Simulation summary

Crystal & Space group & Theory & E$_{hull}$ [meV per atom] & Cohesive energy E$_c$ [eV per atom] & Density [g/cc] & Formation energy E$_f$ calculated with spin–orbit coupling (SOC) [eV per atom] \\
\hline
AuRu$_2$O$_3$F$_6$ & Cm & DFT-r2SCAN & 56 & 3.87 & 5.34 & -1.386 \\